DFT results

r²SCAN+rVV10 with HSE06 band edges predicts that a sodium-on-cesium antisite (Na_Cs) in cesium sodium erbium chloride (Cs₂NaErCl₆) (space group Fm-3m) (at the chemical potential limit most favorable to the defect) has a defect formation energy E^f for a mid-gap Fermi level of 0.62 eV.

r²SCAN + spin-orbit coupling predicts that electron transport in AlGeP (space group P3m1) (remark: The undoped crystal's own electrons and holes change the coefficient by 10 μV/K or more up to 10¹⁸ per cm³ at 900 K, and the second set's often at heavier doping and lower temperature too. Those values hang on the gap, and on giving electrons and holes the same relaxation time. r2SCAN usually makes a gap too narrow. HSE06 gives these bands a gap of 1.20 eV) has a max. power factor/τ (T = 300 K) of 15 ×10¹⁰ W/(m K² s), a max. power factor/τ (T = 600 K) of 44 ×10¹⁰ W/(m K² s) and a max. power factor/τ (T = 900 K) of 86 ×10¹⁰ W/(m K² s).

r2SCAN predicts that a random substitutional alloy of Ti₀.₅Ta₁.₅AlC (space group P6₃/mmc) has an avg. NN spacing (Ta–C) of 2.17 Å and an avg. NN spacing (Ti–C) of 2.13 Å.

HSE06 predicts that vanadium substituting for indium in indium aluminum phosphide (InAlP₂) (space group I-42d) has a (0/−) acceptor level above the valence band of 1.75 eV and a (0/−) acceptor level below the conduction band of 0.60 eV.

PET-OMAD-S (machine-learned potential) gives bromine substituting for selenium (Br_Se) (site 1 of 2) in beryllium cadmium selenide (BeCdSe₂) (space group Pmc2₁) (1 of 16 replaced) (remark: doubtful: this method may have relaxed the cell to another structure than the given one) a substitution energy E_sub of 0.3 eV.

r²SCAN+rVV10 predicts that SiP₂Se₆ (space group R3) has a dNN(P–P) of 2.19 Å, a closest P–Se contact distance of 2.21 Å and a closest Si–Se contact distance of 2.48 Å.

r2SCAN predicts that NaNdMo2O8 (space group I-4) has an energy separation between the two highest valence bands of 0.00 eV.

r2SCAN gives Pd4Pt5Zn2 (space group C2/m) an average imaginary part of the interband relative permittivity (800–2500 nm) of 64.

r2SCAN predicts that the La-Ru-Zn compound LaRuZn₁₁ (space group C2/m) has a Vzz at the La nucleus of -13.3 ×10²¹ V/m², a ηQ(La) of 0.71, a magnitude of the La quadrupole coupling constant of 66.3 MHz, a highest ν_NQR(La) of 13.4 MHz, a Vzz at the Ru nucleus of 2.12 ×10²¹ V/m² and a ηQ(Ru) of 0.12.

r²SCAN+rVV10 shifted to the HSE06 gap gives Cs₂Hf(BO₃)₂ (space group R-3m) a direct optical absorption onset E_onset at 1 μm⁻¹ of 6.62 eV, a calculated excess of the optical onset over the energy gap of 0.91 eV, a direct optical absorption onset E_onset at 10 μm⁻¹ of 7.35 eV, an α_direct at λ = 589 nm of 0.00 per μm and a theoretical maximum power conversion efficiency of a 0.5 μm thick solar cell from direct absorption of 0.0 %.

r2SCAN gives a (112)-oriented surface of vanadium molybdenum silicide (VMo₄Si₃) (space group I4/mcm) a surface energy σ of 2.6 J/m2.

r2SCAN gives lanthanum zirconium iridium germanide (La₂ZrIr₃Ge₄) (space group P-4m2) a DOS at the Fermi level of 0.58 per eV per atom.

r²SCAN+U predicts that chromium tantalum oxide (CrTaO₄) (space group P2₁/c) has an electron effective mass m* of 0.85 m_0.

HSE06 gives the yttrium–silicon complex (Y_Hf–Si_Hf) in monoclinic HfO₂ a binding energy Eb (positive if bound) for EF = Ev + Eg/2 of 0.45 eV and a binding energy Eb (positive if bound) for neutral pair from neutral constituents of 0.96 eV.

r²SCAN+rVV10 gives cesium silver plutonium iodide (Cs₂AgPuI₆) (space group C2/m) an n-type DOS effective mass of 11 m_0, an effective density of states for electrons at T = 300 K of 8.6e+20 per cm³, a separation between the lowest conduction band and the next one of the same spin of 0.00 eV, an energy of the opposite-spin conduction band minimum above the CBM of 1.54 eV, a density-of-states mass md* for holes of 16 m_0 and an effective valence band density of states (300 K) of 1.5e+21 per cm³.

r²SCAN+rVV10 predicts that amorphous Zn52Ga28Sn11Al9 oxide (remark: a learned potential made the glass) has a material density of 5.379 g/cc, a Young modulus of 107.492 GPa, a ⟨CN_cation⟩ of 4.517, an average distance between bonded atoms of 1.956 Å and an energy of formation ΔEf of -1.882 eV/atom.